DFT results

## BaAs2O6 (P63/mcm)
r2SCAN shifted to the HSE06 gap results
onset of direct absorption at 1 per μm: 6.02 eV
calculated onset above band gap: 0.59 eV
onset of direct absorption at 10 per μm: 6.35 eV
direct absorption at 589 nm: 0.00 per μm
efficiency of an ideal solar cell 0.5 μm thick by direct absorption: 0.0 %

## C9H14BrN (P21)
r2SCAN+rVV10 shifted to the HSE06 gap results
onset of direct absorption at 1 per μm: 5.22 eV
calculated onset above band gap: 0.12 eV
onset of direct absorption at 10 per μm: 5.51 eV
direct absorption at 589 nm: 0.00 per μm
efficiency of an ideal solar cell 0.5 μm thick by direct absorption: 0.0 %

## PtC10N2H8Br2Cl2 (P-1)
r2SCAN+rVV10 shifted to the HSE06 gap results
onset of direct absorption at 1 per μm: 4.01 eV
calculated onset above band gap: 0.75 eV
onset of direct absorption at 10 per μm: 4.07 eV
direct absorption at 589 nm: 0.00 per μm
efficiency of an ideal solar cell 0.5 μm thick by direct absorption: 0.9 %

## lithium protactinium chloride (LiPaCl5) (C2/c)
r2SCAN+rVV10 shifted to the HSE06 gap results
onset of direct absorption at 1 per μm: 4.72 eV
calculated onset above band gap: 1.38 eV
onset of direct absorption at 10 per μm: 6.43 eV
direct absorption at 589 nm: 0.00 per μm
efficiency of an ideal solar cell 0.5 μm thick by direct absorption: 0.1 %

## lead magnesium bromide (Pb2MgBr6) (C2/m)
r2SCAN shifted to the HSE06 gap+SOC results
onset of direct absorption at 1 per μm: 3.37 eV
calculated onset above band gap: 0.12 eV
onset of direct absorption at 10 per μm: 3.76 eV
direct absorption at 589 nm: 0.00 per μm
efficiency of an ideal solar cell 0.5 μm thick by direct absorption: 1.7 %

## cesium rubidium thallium bromide (CsRbTl2Br8) (I-4)
r2SCAN+rVV10 shifted to the HSE06 gap results
onset of direct absorption at 1 per μm: 3.00 eV
calculated onset above band gap: 0.03 eV
onset of direct absorption at 10 per μm: 3.34 eV
direct absorption at 589 nm: 0.00 per μm
efficiency of an ideal solar cell 0.5 μm thick by direct absorption: 4.5 %

## sodium cobalt fluoride (Na3CoF6) (P21/c)
r2SCAN+U shifted to the HSE06 gap results
onset of direct absorption at 1 per μm: 4.25 eV
calculated onset above band gap: 0.08 eV
onset of direct absorption at 10 per μm: 5.21 eV
direct absorption at 589 nm: 0.00 per μm
efficiency of an ideal solar cell 0.5 μm thick by direct absorption: 0.0 %

## ordered Mg0.5Zn0.5Te (I-42d)
r2SCAN+rVV10 shifted to the HSE06 gap results
onset of direct absorption at 1 per μm: 2.83 eV
calculated onset above band gap: 0.04 eV
onset of direct absorption at 10 per μm: 3.64 eV
direct absorption at 589 nm: 0.00 per μm
efficiency of an ideal solar cell 0.5 μm thick by direct absorption: 6.4 %

## usovite-type Ba2CaCoFe2F14
r2SCAN+U shifted to the HSE06 gap results
onset of direct absorption at 1 per μm: 4.21 eV
calculated onset above band gap: 1.08 eV
onset of direct absorption at 10 per μm: 6.16 eV
direct absorption at 589 nm: 0.00 per μm
efficiency of an ideal solar cell 0.5 μm thick by direct absorption: 0.0 %

## C14H10N2O6V (P-1)
r2SCAN+rVV10 shifted to the HSE06 gap results
onset of direct absorption at 1 per μm: 3.56 eV
calculated onset above band gap: 0.18 eV
onset of direct absorption at 10 per μm: 4.75 eV
direct absorption at 589 nm: 0.00 per μm
efficiency of an ideal solar cell 0.5 μm thick by direct absorption: 1.0 %

## C10H10Br2Cl4N2O2U (C2/m)
r2SCAN shifted to the HSE06 gap+SOC results
onset of direct absorption at 1 per μm: 4.23 eV
calculated onset above band gap: 0.26 eV
direct absorption at 589 nm: 0.00 per μm
efficiency of an ideal solar cell 0.5 μm thick by direct absorption: 0.0 %

## manganese tin fluoride (MnSn2F6) (P-3m1)
r2SCAN+U+rVV10 shifted to the HSE06 gap results
onset of direct absorption at 1 per μm: 4.16 eV
calculated onset above band gap: 0.33 eV
onset of direct absorption at 10 per μm: 4.91 eV
direct absorption at 589 nm: 0.00 per μm
efficiency of an ideal solar cell 0.5 μm thick by direct absorption: 0.0 %

## calcium silver vanadium oxide (CaAgVO4) (Pnma)
r2SCAN shifted to the HSE06 gap results
onset of direct absorption at 1 per μm: 3.98 eV
calculated onset above band gap: 0.24 eV
onset of direct absorption at 10 per μm: 4.18 eV
direct absorption at 589 nm: 0.00 per μm
efficiency of an ideal solar cell 0.5 μm thick by direct absorption: 0.0 %

## Ca2SiSe4 (Ama2)
r2SCAN+rVV10 shifted to the HSE06 gap results
onset of direct absorption at 1 per μm: 3.82 eV
calculated onset above band gap: 0.59 eV
onset of direct absorption at 10 per μm: 4.07 eV
direct absorption at 589 nm: 0.00 per μm
efficiency of an ideal solar cell 0.5 μm thick by direct absorption: 0.3 %

## Rb2Zn3(P2O7)2 (P21)
r2SCAN shifted to the HSE06 gap results
onset of direct absorption at 1 per μm: 7.00 eV
calculated onset above band gap: 0.78 eV
onset of direct absorption at 10 per μm: 7.85 eV
direct absorption at 589 nm: 0.00 per μm
efficiency of an ideal solar cell 0.5 μm thick by direct absorption: 0.0 %

## C13H10I2N2O (C2/c)
r2SCAN+rVV10 shifted to the HSE06 gap results
onset of direct absorption at 1 per μm: 4.30 eV
calculated onset above band gap: 0.11 eV
onset of direct absorption at 10 per μm: 4.37 eV
direct absorption at 589 nm: 0.00 per μm
efficiency of an ideal solar cell 0.5 μm thick by direct absorption: 0.0 %